DFT results

formula, symmetry, method, remark, result
Al₂Au₃PdZr₂, "P3m1, #156", MACE-MPA-0 (machine-learned potential), -, cell volume V 146.7 Å³; number of formula units Z 1; volume per atom 18.34 Å³
MgAl2SnN4, Pc, r2SCAN meta-GGA, -, cell volume V 191.7 Å³; number of atoms in the cell 16
RhMg₂Si, "P6₃/mmc, #194", r2SCAN meta-GGA, -, volume of the unit cell 133.4 Å³; number of formula units Z 2
Ga₆Ni₇Ta₆, "P-4m2, #115", DFT (PBE), -, unit cell volume 291.3 Å³; number of atoms in the cell 19
Th₈Mo₄O₄₉P₈, "P1, #1", r2SCAN+U, -, volume of the conventional unit cell 1308 Å³; number of atoms in the cell 69
Al₂Ru, "I4/mmm, #139", DFT (PBEsol), -, unit-cell volume (6 atoms) 82.10 Å³
bismuth oxytelluride, "I4/mmm, #139", PET-OMAD-S (machine-learned potential), -, volume of the unit cell 198.4 Å³; number of atoms in the cell 10; volume per atom 19.84 Å³
PtZr₂Si₂, "Immm, #71", AM05, -, cell volume V (Z = 2) 166.2 Å³
Y2CoAl, P4/mmm, DFT (PBEsol), -, unit-cell volume (4 atoms) 82.06 Å³; volume per atom 20.51 Å³
MgS, P63mc, PET-OMAD-S (machine-learned potential), -, cell volume 901.6 Å³; number of atoms in the cell 40
otavite (cadmium carbonate), -, DFT (PBEsol), -, cell volume (hexagonal axes) 344.7 Å³; number of atoms in the cell 30; volume per atom 11.49 Å³
NbTaCs₂O₆, "Imm2, #44", DFT (PBEsol), doubtful: it relaxed to a cell whose proportions differ from the given one's by over 8%, unit cell volume 338.1 Å³; number of formula units Z 2